{"compound": "Hf2ZrTiO8", "space_group": "Cmmm", "method": "MACE-MPA-0 (machine-learned potential)", "conventional cell volume [Å³]": 296.5, "number of atoms in the cell": 24, "volume per atom [Å³]": 12.35}
{"compound": "BiSbCl6", "space_group": "P1", "method": "r2SCAN+rVV10", "unit-cell volume (Z = 1) [Å³]": 237.7}
{"compound": "orthorhombic SrCaMgAsSb", "space_group": "Cmc2_1, orthorhombic", "method": "PBEsol", "volume of the unit cell [Å³]": 573.5, "number of atoms in the cell": 20}
{"compound": "trigonal BaLa2Cu", "space_group": "P-3m1, trigonal", "method": "HISS", "volume of the conventional unit cell (4 atoms) [Å³]": 163.0}
{"compound": "orthorhombic Y4Pt3Cu", "space_group": "Pmm2, orthorhombic", "method": "r2SCAN", "cell volume (Z = 1) [Å³]": 176.4, "volume per atom [Å³]": 22.05}
{"compound": "CuAuS", "space_group": "Cmcm", "method": "HSE06", "volume of the unit cell [Å³]": 262.4, "number of atoms in the cell": 12}
{"compound": "cubic CoAl2O4", "space_group": "Fd-3m, cubic", "method": "r2SCAN", "volume of the unit cell [Å³]": 529.7, "number of atoms in the cell": 56, "volume per atom [Å³]": 9.459}
{"compound": "tetragonal MgBeS2", "space_group": "P-4m2, tetragonal", "method": "r2SCAN", "unit-cell volume (Z = 1) [Å³]": 73.16}
{"compound": "Tl2RuO6", "space_group": "P42/mnm", "method": "r2SCAN", "unit cell volume [Å³]": 238.3, "number of atoms in the cell": 18}
{"compound": "cubic Bi2MgSe4", "space_group": "Fd-3m, cubic", "method": "r2SCAN+rVV10", "volume of the unit cell (Z = 8) [Å³]": 1641}
{"compound": "orthorhombic SrAgZn2Ga", "space_group": "Imm2, orthorhombic", "method": "SOGGA11", "conventional cell volume (Z = 2) [Å³]": 232.1}
{"compound": "rock-salt CeTe", "method": "r2SCAN+rVV10", "unit cell volume (8 atoms) [Å³]": 263.0}
{"compound": "monoclinic Cu16In7SbO32", "space_group": "C2, monoclinic", "method": "r2SCAN", "unit cell volume (Z = 2) [Å³]": 1156}
{"compound": "hexagonal YRh2Ga3", "space_group": "P6/mmm, hexagonal", "method": "PET-MAD-S 1.6 (machine-learned potential)", "unit cell volume [Å³]": 100.5, "number of formula units Z": 1, "volume per atom [Å³]": 16.75}
{"compound": "cubic CaScMgIn", "space_group": "F-43m, cubic", "method": "r2SCAN", "volume of the unit cell (16 atoms) [Å³]": 404.6, "volume per atom [Å³]": 25.29}
{"compound": "orthorhombic GePb5C2", "space_group": "Pmm2, orthorhombic", "method": "r2SCAN", "cell volume V [Å³]": 210.0, "number of atoms in the cell": 8, "volume per atom [Å³]": 26.25}
{"compound": "CdZn2S3", "space_group": "P63mc", "method": "r2SCAN", "cell volume [Å³]": 256.9, "number of atoms in the cell": 12}
{"compound": "monoclinic PuVF6", "space_group": "C2/m, monoclinic", "method": "r2SCAN+U", "cell volume [Å³]": 283.4, "number of formula units Z": 2}
{"compound": "monoclinic Nb8TaW3", "space_group": "C2/m, monoclinic", "method": "TM", "volume of the conventional unit cell (24 atoms) [Å³]": 413.6}
{"compound": "hexagonal Zr4B2SnGe", "space_group": "P-6m2, hexagonal", "method": "HSE06", "volume of the conventional unit cell [Å³]": 147.4, "number of atoms in the cell": 8}
{"compound": "hexagonal Tb2O3", "space_group": "P6_322, hexagonal", "method": "r2SCAN", "unit cell volume [Å³]": 155.1, "number of formula units Z": 2, "volume per atom [Å³]": 15.51}
{"compound": "orthorhombic LaNi2Ga5", "space_group": "Immm, orthorhombic", "method": "SevenNet-l3i5 (machine-learned potential)", "volume of the unit cell (Z = 2) [Å³]": 274.0}
{"compound": "trigonal AsAlN2", "space_group": "P3m1, trigonal", "method": "PBEsol", "unit cell volume [Å³]": 108.7, "number of atoms in the cell": 8}
{"compound": "orthorhombic KLaF4", "space_group": "Pnma, orthorhombic", "method": "r2SCAN", "volume of the unit cell [Å³]": 378.7, "number of atoms in the cell": 24}